Computed values

According to DFT-PBEsol, AgMg5 (I4/mcm) has a conventional cell volume of 533.5 Å³, a number of formula units Z of 4 and a volume per atom of 22.23 Å³.
At the DFT-PBEsol level, pyrite-type lead dioxide (Pa-3) shows a conventional cell volume of 155.4 Å³ and a number of formula units Z of 4.
According to r²SCAN+rVV10, the tin vanadium fluoride SnVF$_8$ (C2/m) has a conventional cell volume (20 atoms) of 244.0 Å³ and a volume per atom of 12.20 Å³.
According to rev-vdW-DF2, HfMoSeTe$_3$ (P3m1) has a conventional cell volume (6 atoms) of 157.6 Å³ and a volume per atom of 26.26 Å³.
According to r²SCAN+rVV10, CeTh3C4 (P4/mmm) has a conventional cell volume (Z = 1) of 149.4 Å³.
At the DFT (r2SCAN) level, yttrium pyrosilicate (Y$_2$Si$_2$O$_7$) (P2$_1$/m) shows a conventional cell volume of 282.7 Å³ and a number of formula units Z of 2.
According to DFT (r2SCAN), Sc2Ta3C5 (C2/m) has a conventional cell volume of 230.0 Å³ and a number of formula units Z of 2.
At the DFT (LDA) level, the Pt-Al compound Pt$_3$Al (P-6m2) shows a conventional cell volume of 58.25 Å³, a number of formula units Z of 1 and a volume per atom of 14.56 Å³.
According to GFN1-xTB (tight binding), ordered Ge$_{0.625}$Si$_{0.375}$ (P3m1) has a conventional cell volume (16 atoms) of 374.6 Å³ and a volume per atom of 23.41 Å³.
At the PET-OMat-S (machine-learned potential) level, ZrNbMnFe (F-43m) shows a conventional cell volume of 241.5 Å³ and a number of formula units Z of 4.
According to SevenNet-l3i5 (machine-learned potential), the rubidium platinum selenide Rb$_2$PtSe$_2$ (Immm) has a conventional cell volume of 306.3 Å³, a number of atoms in the cell of 10 and a volume per atom of 30.63 Å³.
According to DFT (r2SCAN), HfZr2 (P6/mmm) has a conventional cell volume (Z = 1) of 67.93 Å³ and a volume per atom of 22.64 Å³.